First-principles data

| compound | symmetry | method | largest atomic moment [μB] | magnetisation [T] | lead of parallel spins over the best other order [meV per magnetic atom] |
|---|---|---|---|---|---|
| Pd(AsF6)2 | P-1 | r2SCAN+rVV10 | 1.47 | 0.00 | -1 |